Calculated properties

| Crystal | Space group | Functional | Result |
|---|---|---|---|
| PbPdS | Pca21, No. 29 | DFT (PBEsol) | unit cell volume (Z = 4) 241.7 Å³ |
| HfTaRh2 | P4/mmm | DFT (PBE) | unit cell volume 66.68 Å³; number of formula units Z 1; volume per atom 16.67 Å³ |
| OsOCl2 | Immm | DFT (LDA) | unit cell volume (Z = 2) 133.7 Å³ |
| silver sulfite | P21/c, No. 14 | DFT (PBEsol) | unit cell volume (Z = 4) 342.9 Å³ |